NaLaUS4 (space group Imma) was studied in r2SCAN+rVV10, where its La quadrupolar coupling magnitude equals 44.4 MHz and its highest La NQR frequency equals 9.10 MHz.
vanadium indium antimonide (V3InSb5) (space group P6/mmm, #191) was studied in r2SCAN+rVV10, where its In quadrupolar coupling magnitude equals 66.7 MHz and its highest In NQR frequency equals 10.9 MHz.